DFT results

With Boltzmann equation in r2SCAN, we obtain for L-LiTa3O8 a fraction of the phonon thermal conductivity carried by interband tunneling at room temperature (r2SCAN BTE) of 16.91 %, a r2SCAN anisotropy ratio (max/min) of the lattice thermal conductivity κL at room temperature of 1.48, a minimum over directions of the r2SCAN lattice thermal conductivity (LTC) at room temperature of 2.68 W/m-K, a r2SCAN average phonon linewidth-to-frequency ratio at room temperature of 2.8 % and a BTE-calculated mean phonon thermal conductivity κph at room temperature using the r²SCAN functional of 3.28 W/m-K.